Calculations on Y4GaC2Bi (P-6m2, No. 187) with r²SCAN yield a real part of the relative permittivity at 633 nm of 1.0 and an imaginary dielectric function ε_2(633 nm) of 14.